formula	space group	theory	result
NaTlBi₂	P-3m1	r2SCAN+rVV10	cell volume V 398.4 Å³; number of formula units Z 3
SnMo₃SSe₇	Pm	r2SCAN+D3(BJ)	cell volume V (Z = 1) 259.3 Å³
Sr₂MgF₆	C2/c	r²SCAN	cell volume V 540.4 Å³; number of atoms in the cell 36
ULa₂O₆	P-3m1	r2SCAN+rVV10	cell volume V (9 atoms) 129.1 Å³
Zr₂CuSi	Pnma	r²SCAN	cell volume V 1123 Å³; number of atoms in the cell 64
CrVO4-type AlPO₄	-	OFR2	cell volume V 231.5 Å³; number of formula units Z 4
YSi2	Cmcm	r²SCAN	cell volume V 242.6 Å³; number of atoms in the cell 12
AgZnF6	P-31c	r²SCAN	cell volume V (Z = 2) 199.2 Å³; volume per atom 12.45 Å³
PdSi₂	P6₃/mmc	PET-OMat-S (machine-learned potential)	cell volume V 92.61 Å³; number of formula units Z 2
HgTe₃	C2	r2SCAN+rVV10	cell volume V 258.5 Å³; number of formula units Z 2; volume per atom 32.31 Å³
zero-dimensional perovskite Cs₄PbI₆	-	PBE	cell volume V (hexagonal axes, Z = 6) 3590 Å³
LuNiGa₅	P4/mmm	optB86b-vdW	cell volume V 117.2 Å³; number of atoms in the cell 7; volume per atom 16.75 Å³